[DFT-r2SCAN] tetragonal SrZr₂Rh₃ in P4/mmm, no. 123: unit cell volume (Z = 1) = 118.0 Å³, volume per atom = 19.67 Å³
[DFT-PBEsol] Pd4Te in Fdd2: unit cell volume (40 atoms) = 641.4 Å³
[DFT-PBEsol] monoclinic La₂CoGe₂ in C2/m, no. 12: unit cell volume (Z = 4) = 447.0 Å³
[DFT-r2SCAN] monoclinic SrCu(SeO₃)₂ in C2/c, no. 15: unit cell volume (Z = 4) = 613.2 Å³
[AM05] cubic Co₃Si in Pm3̄m, no. 221: unit cell volume = 40.31 Å³, number of formula units Z = 1
[PET-MAD-S 1.6 (machine-learned potential)] orthorhombic TiTaGe₂Si₂ in F222, no. 22: unit cell volume = 359.9 Å³, number of atoms in the cell = 24, volume per atom = 15.00 Å³
[DFT-r2SCAN] cubic MgPtCuAl in F4̄3m, no. 216: unit cell volume (Z = 4) = 229.8 Å³
[PET-OMat-S+D3(BJ) (machine-learned potential)] triclinic TaNbBr₅Cl₃ in P1, no. 1: unit cell volume = 275.6 Å³, number of formula units Z = 1
[DFT (LDA)] tetragonal CaY₂SnC in P4/mmm, no. 123: unit cell volume = 111.5 Å³, number of formula units Z = 1
[DFT-HSE06] tetragonal Mg₂La₂Sb₂C in I4/mmm, no. 139: unit cell volume = 350.9 Å³, number of atoms in the cell = 14
[r2SCAN+rVV10] trigonal Ba₄Bi₃Po₅ in P3̄m1, no. 164: unit cell volume (12 atoms) = 501.4 Å³
[r2SCAN+rVV10] Rb2ThI6 in Fm-3m: unit cell volume = 1670 Å³, number of atoms in the cell = 36, volume per atom = 46.40 Å³
[MACE-MPA-0+D3(BJ) (machine-learned potential)] tetragonal Cs₄CrTe₄ in I4̄2m, no. 121: unit cell volume (18 atoms) = 854.6 Å³
[DFT-r2SCAN] tetragonal ZrPtIn₅ in P4/mmm, no. 123: unit cell volume = 155.5 Å³, number of atoms in the cell = 7
[DFT-r2SCAN] rhombohedral Nb₃SeS₄ in R3m, no. 160: unit cell volume (hexagonal axes, 192 atoms) = 3763 Å³
[DFT-r2SCAN] L12 Ni₃Ge: unit cell volume (4 atoms) = 44.08 Å³
[r2SCAN+SOC] rhombohedral GaAlNP in R3m, no. 160: unit cell volume (hexagonal axes) = 367.7 Å³, number of formula units Z = 6
[CAM-B3LYP] CdHg6SeTeS5 in Cm: unit cell volume = 777.9 Å³, number of formula units Z = 2
[DFT-r2SCAN] tetragonal Na₅CuO₂S in P4/mmm, no. 123: unit cell volume (Z = 1) = 165.4 Å³, volume per atom = 18.38 Å³
[DFT-PBEsol] delta-WN: unit cell volume = 20.20 Å³, number of formula units Z = 1
[DFT-PBEsol] rhombohedral Li₂NbBiSe₆ in R3̄, no. 148: unit cell volume (hexagonal axes, 30 atoms) = 666.6 Å³, volume per atom = 22.22 Å³
[DFT-PBE] tetragonal PbZrO₂Se in P4/mmm, no. 123: unit cell volume (Z = 1) = 96.12 Å³
[DFT-PBEsol] cubic Dy₂CuAu in Fm3̄m, no. 225: unit cell volume = 341.9 Å³, number of atoms in the cell = 16
[BEEF-vdW] rhombohedral NiAlH₆ in R3̄, no. 148 (remark: doubtful: it relaxed to a cell whose proportions differ from the given one's by over 8%): unit cell volume (hexagonal axes) = 210.9 Å³, number of atoms in the cell = 24, volume per atom = 8.787 Å³
[DFT-r2SCAN] WMoGeSi3 in P4mm: unit cell volume = 82.90 Å³, number of atoms in the cell = 6, volume per atom = 13.82 Å³
[DFT-PBEsol] trigonal ordered Ta₀.₅Nb₀.₅C in P3̄m1, no. 164: unit cell volume = 103.1 Å³, number of atoms in the cell = 8
[DFT-PBE] tetragonal LaMnCoGe₂ in I4̄m2, no. 119 (remark: not the ground state; doubtful): unit cell volume = 179.8 Å³, number of formula units Z = 2
[revTPSS] Hf₂AlN MAX phase: unit cell volume (8 atoms) = 124.2 Å³
[DFT-PBEsol] monoclinic V₄NiPd in P2/m, no. 10: unit cell volume = 76.13 Å³, number of formula units Z = 1, volume per atom = 12.69 Å³
[DFT-PBEsol] tetragonal SnPbTe₂ in P4/mmm, no. 123: unit cell volume (4 atoms) = 128.8 Å³
[DFT-r2SCAN] cubic NiZnC₆N₆ in Fm3̄m, no. 225: unit cell volume = 1088 Å³, number of atoms in the cell = 56
[SevenNet-l3i5 (machine-learned potential)] Nb5CoRu5Pt in Imm2: unit cell volume (24 atoms) = 374.6 Å³